Computed values

When SnCa₂Te₃ (Immm, no. 71) is calculated with r²SCAN + spin-orbit coupling (remark: The undoped crystal's own electrons and holes change the coefficient by 10 μV/K or more up to 10¹⁸ per cm³ at 900 K, and the second set's often at heavier doping and lower temperature too. Those values hang on the gap, and on giving electrons and holes the same relaxation time. r2SCAN usually makes a gap too narrow. HSE06 gives these bands a gap of 1.51 eV), the Seebeck coefficient Sa of the undoped material at 600 K is -336 μV/K, the Seebeck coefficient Sa of the undoped material at 900 K is -99 μV/K, the thermopower S (undoped, b direction, 600 K) is -424 μV/K, the thermopower S (undoped, b direction, 900 K) is -298 μV/K, the Seebeck coefficient Sc of the undoped material at 600 K is 649 μV/K and the Seebeck coefficient Sc of the undoped material at 900 K is 400 μV/K.
When SnGa₂Te (I-42d, no. 122) is calculated with r²SCAN + spin-orbit coupling (remark: The undoped crystal's own electrons and holes change the coefficient by 10 μV/K or more up to 10¹⁹ per cm³ at 600 K and up to 10¹⁹ at 900 K, and the second set's often at heavier doping and lower temperature too. Those values, of which some even have their sign reversed, hang on the gap, and on giving electrons and holes the same relaxation time. r2SCAN usually makes a gap too narrow. HSE06 gives these bands a gap of 0.56 eV), the intrinsic Seebeck coefficient at 300 K is -291 μV/K, the intrinsic Seebeck coefficient at 600 K is -170 μV/K and the intrinsic Seebeck coefficient at 900 K is -175 μV/K.